Pd5Ag2Te in I4mm by PBEsol+DMFT => largest lasting moment of a d shell in the paramagnet 0.030 μB, largest instantaneous moment of a d shell 0.626 μB, mass enhancement of the quasiparticles 1.043
Co₂ZrLaSi₂ in P3̄m1, #164 by PBEsol+DMFT => largest lasting moment of a d shell in the paramagnet 0.256 μB, largest instantaneous moment of a d shell 1.444 μB, mass enhancement of the quasiparticles 1.330